First-principles data

Rb2InMoF6 (Fm-3m) / r2SCAN+U / Mo 4d orbital occupancy per atom 3.9 / occupied Mo 4d band centre relative to the VBM -2.72 eV / F 2p orbital occupancy per atom 5.7 / occupied F 2p band centre relative to the VBM -4.62 eV
LaY2Ru (Cmcm) / DFT (r2SCAN) / La 5d orbital occupancy per atom 2.4 / occupied La 5d band centre relative to E_F -1.74 eV / La 4f orbital occupancy per atom 0.2 / occupied La 4f band centre relative to E_F -1.66 eV / Y 4d orbital occupancy per atom 1.9 / occupied Y 4d band centre relative to E_F -1.56 eV
Ce2Np2N7 (Fd-3m) / DFT (r2SCAN) / Np 5f orbital occupancy per atom 3.8 / occupied Np 5f band centre relative to the VBM -1.62 eV / N 2p orbital occupancy per atom 3.6 / occupied N 2p band centre relative to the VBM -2.33 eV
Sc2Au2GeSi (Pm) / DFT (r2SCAN) / Sc 3d orbital occupancy per atom 1.9 / occupied Sc 3d band centre relative to the VBM -2.66 eV / Au 5d orbital occupancy per atom 9.4 / occupied Au 5d band centre relative to the VBM -5.93 eV / Ge 4s orbital occupancy per atom 1.6 / occupied Ge 4s band centre relative to the VBM -8.79 eV